compound, space group, functional, result
Fe₃Pt₂Rh₃, "P4/mmm, #123", r²SCAN, volume 13.7 Å³/atom
BaSiZn, "Pmmm, #47", r²SCAN, field gradient Vzz (Zn) 9.42 ×10²¹ V/m²; field gradient's asymmetry (Zn) 0.05; quadrupole coupling size (Zn) 27.8 MHz; highest NQR line (Zn) 8.33 MHz; field gradient Vzz (Si) 1.50 ×10²¹ V/m²; field gradient's asymmetry (Si) 0.24
BaH₂Ni₃O₁₀V₂, "R3̄m, #166", r²SCAN+U, gap slope with pressure -36.1 meV/GPa; computed gap slope with log volume 3.68 eV; computed least direct gap slope with log volume 3.64 eV; log moment slope with log volume 0.07; hydrostatic bulk modulus 102 GPa
TiGe3Te8, P2, r²SCAN, mean distance from Ge to its 6 nearest neighbours 2.993 Å; mean distance from Ti to its 6 nearest neighbours 2.768 Å